compound, space group, theory, result
LaHgTc2O8, P-3m1, r²SCAN+rVV10, lanthanum electric field gradient (Vzz) 10.6 ×10²¹ V/m²; asymmetry parameter η of the La EFG tensor 0.00; abs(CQ) for La 52.8 MHz; highest nuclear quadrupole resonance frequency of lanthanum 11.3 MHz; asymmetry parameter η of the Tc EFG tensor 0.00
TiZr₄Hf₂Sc, No. 123, r²SCAN, scandium electric field gradient (Vzz) 1.27 ×10²¹ V/m²; asymmetry parameter η of the Sc EFG tensor 0.00; abs(CQ) for Sc 6.73 MHz; highest nuclear quadrupole resonance frequency of scandium 1.44 MHz; zirconium electric field gradient (Vzz) 2.23 ×10²¹ V/m²; asymmetry parameter η of the Zr EFG tensor 0.58
MnSr₂As₂, No. 72, r²SCAN+rVV10, strontium electric field gradient (Vzz) -2.21 ×10²¹ V/m²; asymmetry parameter η of the Sr EFG tensor 0.37; abs(CQ) for Sr 16.3 MHz; highest nuclear quadrupole resonance frequency of strontium 2.69 MHz; manganese electric field gradient (Vzz) -0.98 ×10²¹ V/m²; asymmetry parameter η of the Mn EFG tensor 0.56
Bi₂Pb₂Te₄S, No. 164, r²SCAN+rVV10, lead electric field gradient (Vzz) -0.60 ×10²¹ V/m²; asymmetry parameter η of the Pb EFG tensor 0.00; bismuth electric field gradient (Vzz) 2.48 ×10²¹ V/m²; asymmetry parameter η of the Bi EFG tensor 0.00; abs(CQ) for Bi 25.3 MHz; highest nuclear quadrupole resonance frequency of bismuth 4.21 MHz